DFT results

We ran r2SCAN+U on Cr1 Mg1 O7 P2 [P21/c, no. 14] and found that its main component V_zz of the EFG tensor at Mg is 2.43 ×10²¹ V/m², its asymmetry parameter of the electric field gradient at Mg is 0.27, its Mg quadrupolar coupling constant C_Q (absolute value) is 11.7 MHz, its highest pure quadrupole resonance frequency of magnesium is 3.46 MHz, its main component V_zz of the EFG tensor at Cr is -5.64 ×10²¹ V/m² and its asymmetry parameter of the electric field gradient at Cr is 0.49.